Computed values

Q: What does r2SCAN give for Cu2V (Immm, orthorhombic)?
A: The isotropic aggregate V_S is 2.459 km s⁻¹ and the elastic-constant Debye temperature T_D is 361.1 K.

Q: What does r2SCAN give for Ga9W (Pbam, orthorhombic)?
A: The cell volume per atom is 18 Å³/atom.

Q: What does AM05 give for AgGa2LaRh (Cmme, orthorhombic)?
A: The average DOS within approximately ±0.4 eV of the Fermi level is 0.553 states/eV per atom.

Q: What does r2SCAN give for Ca3GaIn3 (C2/m, monoclinic)?
A: The 11 component of the elastic stiffness tensor in Voigt notation is 78.9 GPa, the 12 component of the elastic stiffness tensor in Voigt notation is 26.0 GPa, the 13 component of the elastic stiffness tensor in Voigt notation is 19.4 GPa, the 22 component of the elastic stiffness tensor in Voigt notation is 52.5 GPa, the 23 component of the elastic stiffness tensor in Voigt notation is 37.8 GPa and the 33 component of the elastic stiffness tensor in Voigt notation is 68.2 GPa.